r2SCAN+rVV10 run on KTlPbI4 in Cm (remark: doubtful: it includes the strain energy of another functional's geometry) finished: mixing energy relative to Tl2PbI4 and K2PbI4 in the C2/m structure = -0.113 meV/atom